{"compound": "CrMn3O8", "space_group": "#186", "method": "r²SCAN+U", "r.m.s. amplitude of thermal vibration of Mn along the c-axis at T = 298 K [Å]": 0.064, "r.m.s. amplitude of thermal vibration of Mn transverse to the c-axis at T = 298 K [Å]": 0.053, "r.m.s. amplitude of thermal vibration of Cr along the c-axis at T = 298 K [Å]": 0.056, "r.m.s. amplitude of thermal vibration of Cr transverse to the c-axis at T = 298 K [Å]": 0.060, "r.m.s. amplitude of thermal vibration of O along the c-axis at T = 298 K [Å]": 0.071, "r.m.s. amplitude of thermal vibration of O transverse to the c-axis at T = 298 K [Å]": 0.067}
{"compound": "orthorhombic FeGdO3", "method": "r²SCAN+U", "rms displacement u_rms of Gd along [100] at T = 298 K [Å]": 0.065, "rms displacement u_rms of Gd along [010] at T = 298 K [Å]": 0.071, "r.m.s. amplitude of thermal vibration of Gd along the c-axis at T = 298 K [Å]": 0.070, "rms displacement u_rms of Fe along [100] at T = 298 K [Å]": 0.064, "rms displacement u_rms of Fe along [010] at T = 298 K [Å]": 0.061, "r.m.s. amplitude of thermal vibration of Fe along the c-axis at T = 298 K [Å]": 0.063}
{"compound": "Cs2NaCo(CN)6", "space_group": "P21/c", "method": "DFT-r2SCAN", "rms displacement u_rms of Co along [100] at T = 298 K [Å]": 0.129, "rms displacement u_rms of Co along [010] at T = 298 K [Å]": 0.125, "r.m.s. amplitude of thermal vibration of Co along the c-axis at T = 298 K [Å]": 0.123, "rms displacement u_rms of C along [100] at T = 298 K [Å]": 0.153, "rms displacement u_rms of C along [010] at T = 298 K [Å]": 0.150, "r.m.s. amplitude of thermal vibration of C along the c-axis at T = 298 K [Å]": 0.149}
{"compound": "ordered Hg0.5Zn0.5S", "space_group": "#33", "method": "DFT-r2SCAN", "rms displacement u_rms of Hg along [100] at T = 298 K [Å]": 0.157, "rms displacement u_rms of Hg along [010] at T = 298 K [Å]": 0.153, "r.m.s. amplitude of thermal vibration of Hg along the c-axis at T = 298 K [Å]": 0.155, "rms displacement u_rms of Zn along [100] at T = 298 K [Å]": 0.117, "rms displacement u_rms of Zn along [010] at T = 298 K [Å]": 0.116, "r.m.s. amplitude of thermal vibration of Zn along the c-axis at T = 298 K [Å]": 0.118}
{"compound": "SnEuSbO6", "space_group": "#149", "method": "DFT-r2SCAN", "r.m.s. amplitude of thermal vibration of O along the c-axis at T = 298 K [Å]": 0.086, "r.m.s. amplitude of thermal vibration of O transverse to the c-axis at T = 298 K [Å]": 0.081}
{"compound": "Pd5Fe3", "space_group": "#65", "method": "DFT-r2SCAN", "rms displacement u_rms of Fe along [100] at T = 298 K [Å]": 0.074, "rms displacement u_rms of Fe along [010] at T = 298 K [Å]": 0.092, "r.m.s. amplitude of thermal vibration of Fe along the c-axis at T = 298 K [Å]": 0.094, "rms displacement u_rms of Pd along [100] at T = 298 K [Å]": 0.083, "rms displacement u_rms of Pd along [010] at T = 298 K [Å]": 0.071, "r.m.s. amplitude of thermal vibration of Pd along the c-axis at T = 298 K [Å]": 0.074}
{"compound": "trirutile-type MgBi2O6", "method": "DFT-r2SCAN", "r.m.s. amplitude of thermal vibration of Bi along the c-axis at T = 298 K [Å]": 0.054, "r.m.s. amplitude of thermal vibration of Bi transverse to the c-axis at T = 298 K [Å]": 0.063, "r.m.s. amplitude of thermal vibration of Mg along the c-axis at T = 298 K [Å]": 0.066, "r.m.s. amplitude of thermal vibration of Mg transverse to the c-axis at T = 298 K [Å]": 0.079, "r.m.s. amplitude of thermal vibration of O along the c-axis at T = 298 K [Å]": 0.071, "r.m.s. amplitude of thermal vibration of O transverse to the c-axis at T = 298 K [Å]": 0.094}
{"compound": "HoNaGeO4", "space_group": "#62", "method": "DFT-r2SCAN", "rms displacement u_rms of Ge along [100] at T = 298 K [Å]": 0.067, "rms displacement u_rms of Ge along [010] at T = 298 K [Å]": 0.074, "r.m.s. amplitude of thermal vibration of Ge along the c-axis at T = 298 K [Å]": 0.067, "rms displacement u_rms of O along [100] at T = 298 K [Å]": 0.087, "rms displacement u_rms of O along [010] at T = 298 K [Å]": 0.092, "r.m.s. amplitude of thermal vibration of O along the c-axis at T = 298 K [Å]": 0.085}